Computed values

r²SCAN run on Sc6TeSe2S3 (C2/m) finished: states at the Fermi level = 0.47 per eV per atom